Simulation summary

## SrRhN₂ in P4/mmm
r2SCAN meta-GGA results
unit cell volume (4 atoms): 70.56 Å³

## MgIn₃ in Fmmm
HSE12 results
unit cell volume (Z = 4): 392.9 Å³
volume per atom: 24.56 Å³

## wurtzite HgS in P63mc
PET-OMAD-S+D3(BJ) (machine-learned potential) results
unit cell volume: 98.23 Å³
number of atoms in the cell: 4

## antimonselite (Sb₂Se₃)
r²SCAN+rVV10 results
unit cell volume (20 atoms): 556.0 Å³

## Ti₃MoNi₄ in R3̄m
MACE-MPA-0 (machine-learned potential) results
unit cell volume (hexagonal axes, 24 atoms): 323.2 Å³

## AgAl₄ in R3̄m
DFT-LDA results
unit cell volume (hexagonal axes, 15 atoms): 238.2 Å³

## Hf₂TaVS₄Se₄ in C2/m
rVV10 results
unit cell volume (24 atoms): 542.8 Å³

## Na₂SrSe₂ in P3̄m1
GGA-PBEsol results
unit cell volume: 136.3 Å³
number of formula units Z: 1